First-principles data

monoclinic copper(II) fluoride | GGA-PBE | volume of the conventional unit cell: 73.27 Å³ | number of formula units Z: 2
aluminum (Al) | LAK | unit cell volume (4 atoms): 63.29 Å³
potassium lithium antimonide KLi2Sb (R-3m, no. 166) | LDA | cell volume (hexagonal axes): 303.3 Å³ | number of formula units Z: 3
MnNi6Cu (P4/mmm) | r²SCAN | volume of the unit cell: 87.53 Å³ | number of formula units Z: 1
niobium nickel phosphide NbNi4P2 (P42/mnm, no. 136) | r²SCAN | volume of the unit cell: 162.0 Å³ | number of formula units Z: 2
InGa3AsN3 (Pm) | HSE | unit-cell volume: 118.2 Å³ | number of atoms in the cell: 8
intermetallic WMn2Ni (P4/mmm, no. 123) | r²SCAN-L | unit cell volume (4 atoms): 48.72 Å³ | volume per atom: 12.18 Å³
Al2AsSb (R3m, no. 160) | PBE+D3(BJ) | cell volume (hexagonal axes): 310.7 Å³ | number of formula units Z: 3 | volume per atom: 25.89 Å³
MgAgInTe3 (Cm) | HSE | unit cell volume (12 atoms): 408.9 Å³
yttrium platinum tin phosphide YPt2SnP (P4/nmm, no. 129) | SevenNet-0 (machine-learned potential) | cell volume V (Z = 2): 201.0 Å³
intermetallic MgW (Cmmm, no. 65) | LDA | unit cell volume: 65.13 Å³ | number of formula units Z: 2
SrAg2Zn (R3m) | rMS-RPBEl | conventional cell volume (hexagonal axes, Z = 3): 301.9 Å³
NiAl2 (P-3m1) | r²SCAN | unit cell volume (3 atoms): 40.36 Å³
GaBiIn2S6 (Cm) | r²SCAN+D3(BJ) | cell volume (Z = 2): 478.0 Å³
cubic perovskite cesium cadmium fluoride (Pm-3m, no. 221) | LDA | unit cell volume: 85.92 Å³ | number of formula units Z: 1
chalcopyrite zinc tin arsenide | GGA-PBEsol | volume of the conventional unit cell (16 atoms): 401.3 Å³
intermetallic Pd2Au5Ag2 (C2/m, no. 12) | r²SCAN | unit-cell volume: 302.7 Å³ | number of atoms in the cell: 18 | volume per atom: 16.82 Å³
In3GaP4 (R3m) | PET-OMat-S (machine-learned potential) | unit cell volume (hexagonal axes, 24 atoms): 601.2 Å³
GeSn2Te2Se (C2, no. 5) | GGA-PBEsol | unit cell volume: 672.0 Å³ | number of formula units Z: 4
bcc barium | GGA-PBEsol (remark: doubtful) | cell volume: 116.3 Å³ | number of atoms in the cell: 2
double perovskite Ba2FeWO6 (Fm-3m, no. 225) | PET-OMat-S (machine-learned potential) | unit cell volume (Z = 4): 568.4 Å³
Ca3LaIn2 (Pmc21) | r²SCAN | volume of the conventional unit cell (12 atoms): 392.6 Å³
calcium lead telluride Ca3PbTe4 (Pm-3m, no. 221) | PET-OMAD-S (machine-learned potential) | unit-cell volume: 254.8 Å³ | number of formula units Z: 1
Na8Si7O18 (R-3m, no. 166) | r²SCAN | unit-cell volume (hexagonal axes, Z = 3): 1102 Å³
Sr3PtAl2InSb2 (Amm2, no. 38) | GGA-PBEsol | cell volume (18 atoms): 464.5 Å³ | volume per atom: 25.81 Å³
cesium scandium silver chloride Cs2ScAgCl6 (I4/mmm, no. 139) | GGA-PBEsol | unit cell volume (20 atoms): 549.4 Å³
In4Ge5Se4Br2 (R-3m, no. 166) | r²SCAN | unit cell volume (hexagonal axes): 1295 Å³ | number of formula units Z: 3 | volume per atom: 28.77 Å³
Sr2NiTeO6 (P4/mcc, no. 124) | SevenNet-0 (machine-learned potential) (remark: not the ground state) | unit cell volume (20 atoms): 261.3 Å³
potassium neptunium bromide KNp2Br6 (C2/m, no. 12) | r²SCAN+rVV10 | conventional cell volume: 667.4 Å³ | number of formula units Z: 2 | volume per atom: 37.08 Å³
Hf2SSe3 (P3m1, no. 156) | PET-OMat-S+D3(BJ) (machine-learned potential) | unit cell volume: 141.6 Å³ | number of formula units Z: 1
Zr2CSb2 (P-3m1, no. 164) | r²SCAN+rVV10 | cell volume V: 107.2 Å³ | number of atoms in the cell: 5
samarium cobalt cadmium phosphide Sm4Co2Cd3P6 (Cmcm, no. 63) | GGA-PBE | unit cell volume (60 atoms): 1231 Å³